Calculated properties

r²SCAN, of the electrons alone, at long wavelengths run on RbVTeO6 (#5) finished: real part of the refractive index = 2.122, birefringence = 0.135
r²SCAN, of the electrons alone, at long wavelengths run on Bi2HgSe2Cl4 (#12) finished: real part of the refractive index = 2.500, birefringence = 0.454
r²SCAN, of the electrons alone, at long wavelengths run on Na3BO3 (trisodium orthoborate) (#58) finished: real part of the refractive index = 1.538, birefringence = 0.063
r²SCAN, of the electrons alone, at long wavelengths run on ordered K0.75Na0.25F (#42) finished: real part of the refractive index = 1.382, birefringence = 0.004
r²SCAN, of the electrons alone, at long wavelengths run on scheelite-type ScVO4 (I41/a) finished: real part of the refractive index = 2.352, birefringence = 0.166
r²SCAN, of the electrons alone, at long wavelengths run on Pb3MgNb2O9 (lead magnoniobate) (#65) finished: real part of the refractive index = 2.550, birefringence = 0.053; vs experimental value: Pb3MgNb2O9 (Pm-3m): refractive index 2.522 (single crystal, at 633 nm)
r²SCAN+U, of the electrons alone, at long wavelengths run on Cs4Mo2O7(O2) (#1) finished: real part of the refractive index = 1.651, birefringence = 0.013
r²SCAN, of the electrons alone run on Li3BiBr6 (R3) finished: real part of the refractive index = 1.990, birefringence = 0.012
r²SCAN, of the electrons alone, at long wavelengths run on Sr4As2O (#139) finished: real part of the refractive index = 2.589, birefringence = 0.089
r²SCAN, of the electrons alone, at long wavelengths run on CsWF7 (cesium heptafluorotungstate(VI)) (#205) finished: real part of the refractive index = 1.500, birefringence = 0.000
r²SCAN, of the electrons alone run on ordered CsSn0.5Ge0.5Br3 (#8) finished: real part of the refractive index = 2.438, birefringence = 0.121
r²SCAN, of the electrons alone, at long wavelengths run on K2NaB3O6 (C2/c) finished: real part of the refractive index = 1.531, birefringence = 0.102
r²SCAN, of the electrons alone, at long wavelengths run on PbGe2Br3Cl3 (#1) finished: real part of the refractive index = 2.099, birefringence = 0.281
r²SCAN, of the electrons alone, at long wavelengths run on CH2N2 (#43) finished: real part of the refractive index = 1.982, birefringence = 0.065
r²SCAN, of the electrons alone, at long wavelengths run on phase III disodium sulfate finished: real part of the refractive index = 1.490, birefringence = 0.002; vs experimental value: Na2SO4 (thenardite): refractive index 1.477 (single crystal, at 589 nm, optically anisotropic); Na2SO4 (thenardite, Fddd): size of the birefringence 0.015 (single crystal, at 589 nm)
HSE06, of the electrons alone, at long wavelengths run on NbSbO4 (#15) finished: real part of the refractive index = 2.349, birefringence = 0.257; vs experimental value: NbSbO4 (stibiocolumbite, Pna21): refractive index 2.46 (at 589 nm, greatest principal value)
r²SCAN, of the electrons alone, at long wavelengths run on Ba2CuScO4 (P4/mmm) finished: real part of the refractive index = 2.108, birefringence = 0.007
r²SCAN, of the electrons alone run on KAg2As (#139) finished: real part of the refractive index = 2.935
r²SCAN, of the electrons alone, at long wavelengths run on RuSi4P4 (#1) finished: real part of the refractive index = 3.670, birefringence = 0.101
r²SCAN, of the electrons alone, at long wavelengths run on Li2PdF4 (#2) finished: real part of the refractive index = 1.530, birefringence = 0.165
r²SCAN, of the electrons alone, at long wavelengths run on K3NaAu2As2 (P21/m) finished: real part of the refractive index = 2.752, birefringence = 1.015
PBE+U+D3, of the electrons alone run on NiRe2O8 (P-3m1) finished: real part of the refractive index = 1.755, birefringence = 0.064
r²SCAN, of the electrons alone, at long wavelengths run on ZnV2MoO9 (#85) finished: real part of the refractive index = 2.125, birefringence = 0.364
r²SCAN, of the electrons alone, at long wavelengths run on CsY(SO3)2 (#205) finished: real part of the refractive index = 1.741, birefringence = 0.000
r²SCAN, of the electrons alone, at long wavelengths run on RuAs2O6 (P-31m) finished: real part of the refractive index = 2.574, birefringence = 0.016
r²SCAN, of the electrons alone run on Li2TlLuO4 (I-4m2) finished: real part of the refractive index = 2.232, birefringence = 0.106
r²SCAN, of the electrons alone, at long wavelengths run on ordered Ba1.5Sr0.5NF (#8) finished: real part of the refractive index = 2.204, birefringence = 0.230